DFT results

barium strontium telluride (BaSr2Te3) [P-3m1], at 300 K
functional: r²SCAN+rVV10
median mean free path of heat-carrying phonons: 29 nm
κ-weighted median phonon speed: 1.7 km/s
thermal-conductivity-weighted median phonon lifetime: 15 ps

L21 SmCu2In (100) surface, terminated by 2 Cu over SmIn and, on the other side, terminated by SmIn over 2 Cu
functional: DFT (r2SCAN)
averaged surface energy E_surf: 1.26 J m⁻²
average isotropic surface stress (positive = tensile): 1.7 N/m

Sn2TiS3Se3 [P3m1], at 1 GPa
functional: rVV10
remark: without LO-TO splitting
maximum zone-center phonon frequency (no LO-TO splitting): 321 cm-1

intermetallic La4Ni2Pd [Cc]
functional: DFT (r2SCAN)
intraband plasma frequency: 1.53 eV
square root of the mean-square Fermi velocity: 1.77 ×10⁵ m/s
figure of merit ρ0λ: 41.1 ×10⁻¹⁶ Ω m²
lowest Drude plasma frequency: 1.28 eV
largest intraband plasma frequency: 1.75 eV
product of bulk resistivity and mean free path (ρ0λ) along the optimal axis: 33.2 ×10⁻¹⁶ Ω m²